Simulation summary

- zircon-type ScPO$_{4}$ in I4$_{1}$/amd, interstitial H ($\mathrm{H_{i}}$): derived from the study of a defect (r2SCAN, against HSE06's band edges), and from the study of self-trapping (r2SCAN, with the carrier's self-interaction removed) hole-to-proton replacement energy -1.31 eV